{"compound": "Sn3Mg4S7", "space_group": "Imm2", "system": "at 2 GPa", "method": "HSE06", "longest distance from Mg to its first shell of neighbours [Å]": 2.751, "change in volume [%]": -3.023}